First-principles data

crystal; space group; functional; result
Cd3Ga3Si2SbO14; P321; r2SCAN; cell volume V (Z = 1) 278.6 Å³
In3AlGa2P6; P31m; PET-OMat-S (machine-learned potential); cell volume V (Z = 1) 283.1 Å³
CdHg2; P6/mmm; CHGNet 0.3.0 (machine-learned potential); "cell volume V (Z = 1) 75.58 Å³; volume per atom 25.19 Å³"
TiAu2; I4/mmm; PBEsol; "cell volume V (6 atoms) 98.53 Å³; volume per atom 16.42 Å³"